With r²SCAN, we obtain for Ca2Cd2As3 (C2/m) an electron effective mass of 0.22 m_e.